DFT results

* monoclinic BaBiO₃ (C2/m): WC unit cell volume 336.6 Å³, number of atoms in the cell 20
* LiSmCu₂P₂ (P3̄m1): PBEsol unit cell volume (Z = 1) 89.87 Å³